r2SCAN predicts that Ti2CuBa2F14 (space group C2/c, monoclinic) has a ΔE_hull of 55 meV/atom, a cohesive energy per atom of 5.14 eV/atom and a D_calc of 4.22 g cm⁻³.

r2SCAN+rVV10 predicts that ScSrAs (space group I4/mmm, tetragonal) has a PDOS(EF) of strontium 4d orbitals per eV per atom of Sr of 0.64, a PDOS(EF) of scandium 3d orbitals per eV per atom of Sc of 0.81, a PDOS(EF) of arsenic 4s orbitals per eV per atom of As of 0.008 and a PDOS(EF) of arsenic 4p orbitals per eV per atom of As of 0.045.

r2SCAN predicts that Rh4WMg3 (space group P4/mmm, tetragonal) has a density of electronic states at εF of 0.54 per eV per atom.

r2SCAN gives Pd5La3Ge (space group Imma, orthorhombic) an average Bader volume per La atom of 21.4 Å^3, an average Bader volume per Pd atom of 22.4 Å^3 and an average Bader volume per Ge atom of 16.2 Å^3.